First-principles data

We ran DFT-r2SCAN on Cd3Zn2Se2Te3 in No. 44 and found that its lowest optical phonon frequency at Γ (imaginary shown as negative) is 28.12 1/cm.

We ran vdW-DF2 on Ba2Au in No. 164 (+1.5% shear strain between [11-20] and [0001]) and found that its lowest optical phonon frequency at Γ (imaginary shown as negative) is 56.27 1/cm.

We ran HSEsol+SOC on MgZnTe2 in I-42d and found that its lowest optical phonon frequency at Γ (imaginary shown as negative) is 55.30 1/cm.

When Ga3PAs2 in No. 44 is calculated with DFT-PBEsol, the lowest optical phonon frequency at Γ (imaginary shown as negative) is 75.84 1/cm.

When YBiSbInO6 in No. 146 (at 2 GPa) is calculated with DFT-PBEsol, the lowest optical phonon frequency at Γ (imaginary shown as negative) is 88.21 1/cm, the relative permittivity ε_r (electronic contribution, averaged over directions) is 5.638, the zero-frequency electronic refractive index (directional average) is 2.375 and the optical birefringence (extraordinary minus ordinary) is -0.098.

When In2BC2 in I4/mmm is calculated with DFT-r2SCAN, the lowest optical phonon frequency at Γ (imaginary shown as negative) is 89.22 1/cm.

When AuSnSb2 in No. 65 (at 1 GPa) is calculated with DFT-HSE06, the lowest optical phonon frequency at Γ (imaginary shown as negative) is 41.43 1/cm.

We ran MACE-MPA-0 (machine-learned potential) on RhCo2Ru2Al5 in P4/mmm and found that its lowest optical phonon frequency at Γ (imaginary shown as negative) is 78.80 1/cm.

When WNbSi2 in P4mm is calculated with PET-OMAD-S (machine-learned potential), the lowest optical phonon frequency at Γ (imaginary shown as negative) is 160.3 1/cm.

We ran MACE-MPA-0 (machine-learned potential) on In2GaSb3 in P3m1 and found that its lowest optical phonon frequency at Γ (imaginary shown as negative) is 23.25 1/cm.

We ran SevenNet-0 (machine-learned potential) on InGaAlSb3 in No. 8 (-1.5% uniaxial strain along [001]) and found that its lowest optical phonon frequency at Γ (imaginary shown as negative) is 48.93 1/cm.

When Ag2In2Se3S in No. 6 (+2% uniaxial strain along [010], other dimensions held) is calculated with DFT-r2SCAN, the lowest optical phonon frequency at Γ (imaginary shown as negative) is 16.71 1/cm.